Formula  Space group  Method  Result
Y₁₂Co₆Au  Im3̄  DFT (r2SCAN)  electronic density of states at the Fermi level N(EF) 0.84 per eV per atom
Cu₂(SeO₃)₂·H₂O  P2₁/c  DFT (r2SCAN)  energy above hull (E_hull) 1 meV atom⁻¹; energy of cohesion 3.73 eV/atom; crystal density 4.29 g/cm³